La1 Ni1 P1 (space group P63/mmc, #194), V_Ni[0], μ_Ni at the Ni-rich limit / DFT (r2SCAN) / defect formation energy: 0.68 eV
Al1 Ga2 Ti1 (space group I-4m2, #119) / DFT (r2SCAN) / elastic modulus c11: 212 GPa / elastic modulus c12: 100 GPa / elastic modulus c13: 47.0 GPa / elastic modulus c33: 227 GPa / elastic modulus c44: 90.4 GPa / elastic modulus c66: 132 GPa
Cr2 Ge1 Mn1 Te6 (space group R3, #146) / r2SCAN+rVV10 / Mn 3d projected DOS at the Fermi level (states/eV per Mn atom): 0.25 / Cr 3d projected DOS at the Fermi level (states/eV per Cr atom): 0.26 / Ge 4s projected DOS at the Fermi level (states/eV per Ge atom): 0.10 / Ge 4p projected DOS at the Fermi level (states/eV per Ge atom): 0.089 / Te 5s projected DOS at the Fermi level (states/eV per Te atom): 0.018 / Te 5p projected DOS at the Fermi level (states/eV per Te atom): 0.29
Mn1 Si2 (space group P6222, #180) / DFT (PBEsol) / magnetic moment: 0.33 μ_B/atom
B4 Ca2 Ir2 Ru3 (space group Fmmm, #69) / DFT (r2SCAN) / Ca 3d projected DOS at the Fermi level (states/eV per Ca atom): 0.25 / Ru 4d projected DOS at the Fermi level (states/eV per Ru atom): 0.82 / Ir 5d projected DOS at the Fermi level (states/eV per Ir atom): 0.70 / B 2p projected DOS at the Fermi level (states/eV per B atom): 0.29
VCo2B4 (space group Immm) / DFT (r2SCAN) / ρλ along the worst axis: 18.3 ×10⁻¹⁶ Ω m²
Mg2 Pb1 S4 Sn1 (space group P2/m, #10) / DFT (LDA) / orientationally averaged effective hole mass (harmonic average): 0.319 m0
Gd2 O14 S2 Te2 Zn1 (space group P-1, #2), (0 1 0) facet, outermost layer O, subsurface O and OTe, from the bulk band edges / DFT (r2SCAN) / surface electron affinity: 3.11 eV
Ga4 Ge1 N6 Zn1 (space group Cm, #8) / GW (G₀W₀@HSE06) / calculated largest eigenvalue gap in the neighborhood of the Fermi level: 2.995 eV / calculated HOMO-LUMO gap: 2.995 eV
Ca2 Fe1 Nb1 O6 (space group P21/c, #14) / DFT (r2SCAN) (remark: without LO-TO splitting) / maximum zone-center phonon frequency (no LO-TO splitting): 784 cm^-1
Sc3AlGe2 (space group Immm) / DFT (r2SCAN) / plasma frequency ωp: 3.19 eV / Fermi velocity vF (rms): 3.61 ×10⁵ m/s / product of electrical resistivity ρ and carrier mean free path λ: 18.2 ×10⁻¹⁶ Ω m² / plasma frequency along the direction where it is lowest: 2.12 eV / largest intraband plasma frequency: 4.25 eV / ρ × λ (best axis): 10.2 ×10⁻¹⁶ Ω m²
CaWON2 (space group P1) / HSE06+SOC / intrinsic Seebeck coefficient at 900 K: -153 μV/K